First-principles data

When CdAsP [C2] is calculated with PBEsol, the cell volume is 276.3 Å³ and the number of atoms in the cell is 12.

We ran r2SCAN+rVV10 on HgIn₂SeS₃ [P2₁/m] and found that its cell volume (14 atoms) is 358.4 Å³.

We ran EAM (force field) on PtCoAl [P63/mmc] and found that its cell volume is 80.65 Å³ and its number of atoms in the cell is 6.

We ran PBE+D3 on bcc Mg and found that its cell volume (2 atoms) is 45.98 Å³.

When Mg5CdS6 [C2/m] is calculated with PBEsol, the cell volume (24 atoms) is 428.0 Å³.

We ran MACE-MPA-0 (machine-learned potential) on MnFe6Ni [P4/mmm] and found that its cell volume (8 atoms) is 93.22 Å³.

When AsSe₂S₃F [P1] is calculated with r2SCAN+D3(BJ), the cell volume (7 atoms) is 171.9 Å³ and the volume per atom is 24.56 Å³.

We ran r2SCAN on Y2ScAlO6 [P21/c] and found that its cell volume (20 atoms) is 224.2 Å³ and its volume per atom is 11.21 Å³.